{"compound": "Mn2NbSi", "space_group": "Fm-3m, No. 225", "method": "r²SCAN", "reflectivity for light of wavelength 450 nm [%]": 53, "reflectivity for light of wavelength 550 nm [%]": 49, "reflectivity for light of wavelength 633 nm [%]": 46, "reflectivity for light of wavelength 650 nm [%]": 46}
{"compound": "CoLa6RuSn2", "space_group": "I4/mmm, No. 139", "method": "r²SCAN", "reflectivity for light of wavelength 450 nm [%]": 51, "reflectivity for light of wavelength 550 nm [%]": 50, "reflectivity for light of wavelength 633 nm [%]": 49, "reflectivity for light of wavelength 650 nm [%]": 49}
{"compound": "CaPtGe2", "space_group": "Cmcm", "method": "r²SCAN", "reflectivity for light of wavelength 450 nm [%]": 43, "reflectivity for light of wavelength 550 nm [%]": 47, "reflectivity for light of wavelength 633 nm [%]": 49, "reflectivity for light of wavelength 650 nm [%]": 50}
{"compound": "AuCuNi", "space_group": "Cmcm, No. 63", "method": "r²SCAN", "reflectivity for light of wavelength 450 nm [%]": 58, "reflectivity for light of wavelength 550 nm [%]": 61, "reflectivity for light of wavelength 633 nm [%]": 62, "reflectivity for light of wavelength 650 nm [%]": 63}
{"compound": "RhSe4Y5", "space_group": "I4/mmm, No. 139", "method": "r²SCAN", "reflectivity for light of wavelength 450 nm [%]": 32, "reflectivity for light of wavelength 550 nm [%]": 20, "reflectivity for light of wavelength 633 nm [%]": 33, "reflectivity for light of wavelength 650 nm [%]": 35}
{"compound": "Sc2NH2", "space_group": "P-3m1", "method": "r²SCAN", "reflectivity for light of wavelength 450 nm [%]": 26, "reflectivity for light of wavelength 550 nm [%]": 27, "reflectivity for light of wavelength 633 nm [%]": 30, "reflectivity for light of wavelength 650 nm [%]": 31}
{"compound": "C3N2NbTi4", "space_group": "R-3m, No. 166", "method": "r²SCAN", "reflectivity for light of wavelength 450 nm [%]": 33, "reflectivity for light of wavelength 550 nm [%]": 29, "reflectivity for light of wavelength 633 nm [%]": 32, "reflectivity for light of wavelength 650 nm [%]": 34}
{"compound": "Ga3Mg2Y", "space_group": "P-3m1, No. 164", "method": "r²SCAN", "reflectivity for light of wavelength 450 nm [%]": 69, "reflectivity for light of wavelength 550 nm [%]": 65, "reflectivity for light of wavelength 633 nm [%]": 65, "reflectivity for light of wavelength 650 nm [%]": 65}
{"compound": "Ag2Pd5Ti", "space_group": "I4/mmm, No. 139", "method": "r²SCAN", "reflectivity for light of wavelength 450 nm [%]": 65, "reflectivity for light of wavelength 550 nm [%]": 69, "reflectivity for light of wavelength 633 nm [%]": 68, "reflectivity for light of wavelength 650 nm [%]": 66}
{"compound": "YbHgPb", "space_group": "P63/mmc", "method": "r²SCAN", "reflectivity for light of wavelength 450 nm [%]": 62, "reflectivity for light of wavelength 550 nm [%]": 62, "reflectivity for light of wavelength 633 nm [%]": 63, "reflectivity for light of wavelength 650 nm [%]": 64}
{"compound": "Ag6Au5Sn", "space_group": "Immm", "method": "r²SCAN", "reflectivity for light of wavelength 450 nm [%]": 68, "reflectivity for light of wavelength 550 nm [%]": 80, "reflectivity for light of wavelength 633 nm [%]": 84, "reflectivity for light of wavelength 650 nm [%]": 84}
{"compound": "YRhPtSi2", "space_group": "P4/nmm", "method": "r²SCAN", "reflectivity for light of wavelength 450 nm [%]": 45, "reflectivity for light of wavelength 550 nm [%]": 46, "reflectivity for light of wavelength 633 nm [%]": 51, "reflectivity for light of wavelength 650 nm [%]": 51}
{"compound": "AlCu2GaLa", "space_group": "P4/nmm, No. 129", "method": "r²SCAN", "reflectivity for light of wavelength 450 nm [%]": 52, "reflectivity for light of wavelength 550 nm [%]": 51, "reflectivity for light of wavelength 633 nm [%]": 59, "reflectivity for light of wavelength 650 nm [%]": 60}
{"compound": "Ag4Ba", "space_group": "Fmmm, No. 69", "method": "r²SCAN", "reflectivity for light of wavelength 450 nm [%]": 66, "reflectivity for light of wavelength 550 nm [%]": 66, "reflectivity for light of wavelength 633 nm [%]": 58, "reflectivity for light of wavelength 650 nm [%]": 60}
{"compound": "Ag2InSiTe4", "space_group": "Fmm2, No. 42", "method": "r2SCAN+rVV10", "reflectivity for light of wavelength 450 nm [%]": 31, "reflectivity for light of wavelength 550 nm [%]": 27, "reflectivity for light of wavelength 633 nm [%]": 26, "reflectivity for light of wavelength 650 nm [%]": 26}
{"compound": "CaMgSn6", "space_group": "P4/mmm, No. 123", "method": "r²SCAN", "reflectivity for light of wavelength 450 nm [%]": 79, "reflectivity for light of wavelength 550 nm [%]": 84, "reflectivity for light of wavelength 633 nm [%]": 86, "reflectivity for light of wavelength 650 nm [%]": 86}
{"compound": "BaMgSb2", "space_group": "I4/mmm, No. 139", "method": "r2SCAN+rVV10", "reflectivity for light of wavelength 450 nm [%]": 33, "reflectivity for light of wavelength 550 nm [%]": 24, "reflectivity for light of wavelength 633 nm [%]": 18, "reflectivity for light of wavelength 650 nm [%]": 19}
{"compound": "AlAuBaGe2", "space_group": "I4mm, No. 107", "method": "r²SCAN", "reflectivity for light of wavelength 450 nm [%]": 47, "reflectivity for light of wavelength 550 nm [%]": 55, "reflectivity for light of wavelength 633 nm [%]": 61, "reflectivity for light of wavelength 650 nm [%]": 61}
{"compound": "IrNb5Rh4", "space_group": "P4/mmm, No. 123", "method": "r²SCAN", "reflectivity for light of wavelength 450 nm [%]": 62, "reflectivity for light of wavelength 550 nm [%]": 62, "reflectivity for light of wavelength 633 nm [%]": 59, "reflectivity for light of wavelength 650 nm [%]": 58}
{"compound": "Al2Ba2Mg15", "space_group": "R-3m, No. 166", "method": "r²SCAN", "reflectivity for light of wavelength 450 nm [%]": 79, "reflectivity for light of wavelength 550 nm [%]": 78, "reflectivity for light of wavelength 633 nm [%]": 78, "reflectivity for light of wavelength 650 nm [%]": 78}
{"compound": "Ca3Ga2Ge2", "space_group": "C2/m", "method": "r²SCAN", "reflectivity for light of wavelength 450 nm [%]": 46, "reflectivity for light of wavelength 550 nm [%]": 41, "reflectivity for light of wavelength 633 nm [%]": 48, "reflectivity for light of wavelength 650 nm [%]": 48}
{"compound": "MgSn3", "space_group": "P63/mmc, No. 194", "method": "r²SCAN", "reflectivity for light of wavelength 450 nm [%]": 86, "reflectivity for light of wavelength 550 nm [%]": 87, "reflectivity for light of wavelength 633 nm [%]": 85, "reflectivity for light of wavelength 650 nm [%]": 85}
{"compound": "In2Mg", "space_group": "Immm, No. 71", "method": "r²SCAN", "reflectivity for light of wavelength 450 nm [%]": 89, "reflectivity for light of wavelength 550 nm [%]": 89, "reflectivity for light of wavelength 633 nm [%]": 88, "reflectivity for light of wavelength 650 nm [%]": 87}
{"compound": "tetragonal GaMn2Ni", "space_group": "I-4m2, No. 119", "method": "r²SCAN", "reflectivity for light of wavelength 450 nm [%]": 53, "reflectivity for light of wavelength 550 nm [%]": 50, "reflectivity for light of wavelength 633 nm [%]": 53, "reflectivity for light of wavelength 650 nm [%]": 53}
{"compound": "Ag4Pd", "space_group": "C2/m, No. 12", "method": "r²SCAN", "reflectivity for light of wavelength 450 nm [%]": 58, "reflectivity for light of wavelength 550 nm [%]": 57, "reflectivity for light of wavelength 633 nm [%]": 65, "reflectivity for light of wavelength 650 nm [%]": 67}
{"compound": "Sc3Pd12Sn", "space_group": "P4/mmm", "method": "r²SCAN", "reflectivity for light of wavelength 450 nm [%]": 67, "reflectivity for light of wavelength 550 nm [%]": 58, "reflectivity for light of wavelength 633 nm [%]": 52, "reflectivity for light of wavelength 650 nm [%]": 52}
{"compound": "As3IrNi4Y2", "space_group": "P-4m2, No. 115", "method": "r²SCAN", "reflectivity for light of wavelength 450 nm [%]": 47, "reflectivity for light of wavelength 550 nm [%]": 49, "reflectivity for light of wavelength 633 nm [%]": 52, "reflectivity for light of wavelength 650 nm [%]": 52}
{"compound": "CaHfZnSb3", "space_group": "P21/m", "method": "r2SCAN+rVV10", "reflectivity for light of wavelength 450 nm [%]": 43, "reflectivity for light of wavelength 550 nm [%]": 42, "reflectivity for light of wavelength 633 nm [%]": 42, "reflectivity for light of wavelength 650 nm [%]": 42}
{"compound": "DyCd2", "space_group": "P6/mmm", "method": "r²SCAN", "reflectivity for light of wavelength 450 nm [%]": 42, "reflectivity for light of wavelength 550 nm [%]": 46, "reflectivity for light of wavelength 633 nm [%]": 58, "reflectivity for light of wavelength 650 nm [%]": 59}
{"compound": "Ba2Ag3In", "space_group": "Cm", "method": "r²SCAN", "reflectivity for light of wavelength 450 nm [%]": 50, "reflectivity for light of wavelength 550 nm [%]": 58, "reflectivity for light of wavelength 633 nm [%]": 60, "reflectivity for light of wavelength 650 nm [%]": 59}
{"compound": "As5SbSc6", "space_group": "C2/m, No. 12", "method": "r²SCAN", "reflectivity for light of wavelength 450 nm [%]": 42, "reflectivity for light of wavelength 550 nm [%]": 42, "reflectivity for light of wavelength 633 nm [%]": 43, "reflectivity for light of wavelength 650 nm [%]": 43}
{"compound": "NbV2Ir", "space_group": "P42/mmc", "method": "r²SCAN", "reflectivity for light of wavelength 450 nm [%]": 63, "reflectivity for light of wavelength 550 nm [%]": 67, "reflectivity for light of wavelength 633 nm [%]": 66, "reflectivity for light of wavelength 650 nm [%]": 66}